Q: What does PET-MAD-S 1.6 (machine-learned potential) give for In₄P₂BiSb in Pm, #6 (Pm site ordering, fraction of unlike pairs = 83%)?
A: The bulk elastic modulus is 51 GPa.

Task: estimate the DFT-LDA result for Y2PdPtAu2Ag2 in C222.
Answer: DOS within ~0.4 eV of EF 0.388 states/eV per atom

Task: estimate the r²SCAN with HSE06 band edges result for vanadium incorporated on the aluminum sublattice in Al₂GeSe in I4̄2d, #122 (in the growth environment that most promotes this defect).
Answer: defect formation energy at mid-gap 2.39 eV

Task: estimate the r²SCAN+rVV10 result for La₂GeSb₄ in P4̄m2, #115.
Answer: calculated band gap including spin-orbit coupling 0.00 eV

Task: estimate the HSE result for Pt₂RhNi₃ in P3m1, #156.
Answer: volume per atom 13.5 Å3/atom

Q: What does MACE-MPA-0 (machine-learned potential) give for HfTiMn3Ge4 in Fmm2 (remark: without LO-TO splitting)?
A: The highest phonon wavenumber at q = 0 (without LO–TO splitting) is 287 cm^-1.

Q: What does r²SCAN with HSE06 band edges give for copper incorporated on the magnesium sublattice (Cu(Mg)) in B3 magnesium sulfide?
A: The zero-phonon line energy E_ZPL for capture of an electron by the defect with charge 0 is 2.43 eV, the dFC (electron capture, initial charge state 0) is 0.38 eV, the average phonon energy for electron capture in charge state 0 is 43 meV, the lower-bound estimate of the Huang–Rhys parameter S for electron trapping in charge state 0 is 8.9 and the PL band maximum ħω_max for radiative capture of a CBM electron in charge state 0 is 2.05 eV.

Task: estimate the r²SCAN+rVV10 result for Im3̄m Ta (110)/F4̄3m CdSe (110) (remark: this method failed a lab check: work of separation).
Answer: ideal work of separation (W_sep) 2.28 J/m^2

Task: estimate the r²SCAN result for NiRu₂ in I4/mmm, #139.
Answer: calculated bandgap 0.00 eV

Q: What does r²SCAN give for Al₂Cu₃AgIr₂ in R3m, #160?
A: The DOS within ~0.2 eV of EF is 0.401 states/eV per atom.

Task: estimate the r²SCAN+rVV10 result for a-Ge₃₃S₃₇Se₃₀ (remark: a learned potential made the glass).
Answer: high-frequency dielectric constant 5.01 and relative permittivity εr (static) 7.03

Task: estimate the r²SCAN result for Al₂Ag₄Mg₃ in C2/m, #12.
Answer: mean Bader atomic volume of magnesium 6.3 Å^3, mean Bader atomic volume of silver 27.6 Å^3 and mean Bader atomic volume of aluminum 15.8 Å^3